ilmenite potassium metaantimonate was studied in rev-vdW-DF2, where its cell volume (hexagonal axes) equals 468.9 Å³, its number of formula units Z equals 6 and its volume per atom equals 15.63 Å³.
C2 Ga1 Mn4 Zn1 (space group P-6m2) was studied in r2SCAN meta-GGA, where its cell volume (8 atoms) equals 90.66 Å³.
Within Stillinger-Weber (force field), Cd5SeTe4 (space group I-4m2) is found to have a cell volume of 653.2 Å³, a number of formula units Z of 2 and a volume per atom of 32.66 Å³.
Hf2ZrVN4 (space group Pmmm) was studied in HSE06 hybrid DFT, where its cell volume equals 89.94 Å³, its number of atoms in the cell equals 8 and its volume per atom equals 11.24 Å³.
Within PET-OMat-S (machine-learned potential), Cs2MoF5 (space group P4/mmm) is found to have a cell volume of 197.1 Å³ and a number of atoms in the cell of 8.
IrNiGeSi (space group Pmc21) was studied in DFT (PBEsol), where its cell volume (8 atoms) equals 109.6 Å³ and its volume per atom equals 13.70 Å³.
Within HSE06 hybrid DFT, Al1 Cu1 S4 Sn1 (space group I-4) is found to have a cell volume (Z = 2) of 311.0 Å³.
Sn1 Te3 Zr1 (space group Fddd) was studied in r2SCAN meta-GGA, where its cell volume equals 2739 Å³ and its number of atoms in the cell equals 80.
AlB2-type niobium diboride (space group P6/mmm) was studied in DFT-LDA, where its cell volume equals 26.91 Å³, its number of atoms in the cell equals 3 and its volume per atom equals 8.970 Å³.
In1 Ni1 Sc1 (space group P-62m) was studied in r2SCAN meta-GGA, where its cell volume equals 158.8 Å³, its number of atoms in the cell equals 9 and its volume per atom equals 17.64 Å³.
Within r2SCAN+rVV10, TlB3O5 (space group P212121) is found to have a cell volume of 423.4 Å³ and a number of atoms in the cell of 36.
Within r2SCAN meta-GGA, Pd1 Sc3 Si3 (space group C2/m) is found to have a cell volume of 490.8 Å³ and a number of atoms in the cell of 28.
NaPr3Ge4O13 (space group P-1) was studied in r2SCAN meta-GGA, where its cell volume equals 565.3 Å³ and its number of atoms in the cell equals 42.
MoO2Br2 (molybdenum dibromide dioxide) (space group Fmm2) was studied in optB86b-vdW, where its cell volume equals 451.0 Å³ and its number of atoms in the cell equals 20.
Within r2SCAN meta-GGA, Be2 C5 Zr5 (space group R-3m) is found to have a cell volume (hexagonal axes, Z = 3) of 423.7 Å³.
Hf8 N4 Ti1 Zr3 (space group C2/m) was studied in DFT (PBEsol), where its cell volume equals 539.4 Å³, its number of formula units Z equals 2 and its volume per atom equals 16.86 Å³.
Within r2SCAN meta-GGA, Ca8 Ga1 Zn2 (space group Cm) is found to have a cell volume (22 atoms) of 742.7 Å³ and a volume per atom of 33.76 Å³.
HfSe2 (hafnium diselenide) (space group R-3m) was studied in r2SCAN+D4, where its cell volume (hexagonal axes) equals 237.2 Å³ and its number of formula units Z equals 3.
B4 Fe1 Mn2 Re1 (space group Pm) was studied in DFT (PBEsol), where its cell volume equals 68.21 Å³ and its number of atoms in the cell equals 8.
Within r2SCAN+rVV10, Ba4 Cs3 K3 O12 Ta2 (space group C2/m) is found to have a cell volume of 902.9 Å³ and a number of formula units Z of 2.
Within r2SCAN+SOC, RuAgZnSn (space group F-43m) is found to have a cell volume (16 atoms) of 259.6 Å³ and a volume per atom of 16.22 Å³.
Within DFT (PBEsol), B3 Pt1 (space group P-6m2) is found to have a cell volume (4 atoms) of 35.05 Å³.
In3 N1 P1 Sb1 (space group Cm) was studied in PET-OMAD-S (machine-learned potential), where its cell volume equals 292.9 Å³ and its number of atoms in the cell equals 12.
Within r2SCAN meta-GGA, Na5TaO5 (space group C2/c) is found to have a cell volume of 610.7 Å³ and a number of atoms in the cell of 44.
Cd2 S1 Se1 (space group P-4m2) was studied in AM05, where its cell volume equals 107.0 Å³ and its number of formula units Z equals 1.
Within r2SCAN meta-GGA, Cu3AlSe4 (space group I-42m) is found to have a cell volume (16 atoms) of 335.4 Å³.
Br1 P1 Sr2 (space group R-3m) was studied in DFT (PBEsol), where its cell volume (hexagonal axes) equals 369.6 Å³, its number of formula units Z equals 3 and its volume per atom equals 30.80 Å³.
Within r2SCAN+SOC, Br1 Cl1 Cs2 I4 Pb2 (space group Amm2) is found to have a cell volume (20 atoms) of 903.5 Å³.
Within HSE06 hybrid DFT, B3 V2 (space group Cmcm) is found to have a cell volume of 161.7 Å³, a number of formula units Z of 4 and a volume per atom of 8.084 Å³.
Au1 Cu2 In2 Ni1 Zr2 (space group P-4m2) was studied in r2SCAN+rVV10, where its cell volume (8 atoms) equals 133.4 Å³ and its volume per atom equals 16.68 Å³.
Within PBE+U, Cu1 Fe1 La4 O8 (space group Cmmm) is found to have a cell volume (28 atoms) of 392.8 Å³ and a volume per atom of 14.03 Å³.
Eu3FeO (space group Pm-3m) was studied in DFT (PBE), where its cell volume (Z = 1) equals 120.5 Å³ and its volume per atom equals 24.10 Å³.